Computed values

Task: estimate the DFT-r2SCAN result for Pr3ReO7 (Cmcm).
Answer: net moment without 4f moments 0.00 μB per formula unit

Task: estimate the DFT-r2SCAN result for K$_2$PmPuO$_6$ (Fm-3m).
Answer: net moment without 4f moments 0.00 μB per formula unit

Q: What does DFT-r2SCAN give for Sm$_2$Mn$_{12}$P$_7$ (P-6)?
A: The net moment without 4f moments is 0.00 μB per formula unit.

Task: estimate the DFT-r2SCAN result for BaNd2MnS5 (I4/mcm).
Answer: net moment without 4f moments 0.00 μB per formula unit

Task: estimate the r2SCAN+U result for dysprosium manganite (DyMnO$_3$) (P6$_3$cm).
Answer: net moment without 4f moments 1.33 μB per formula unit and magnetisation without 4f moments 0.25 T

Q: What does DFT-r2SCAN give for Er$_3$FeSi$_3$ (C2/m)?
A: The net moment without 4f moments is 0.00 μB per formula unit.

Q: What does r2SCAN+U give for A-site-ordered perovskite Fe4Cu3SmO12?
A: The net moment without 4f moments is 0.00 μB per formula unit.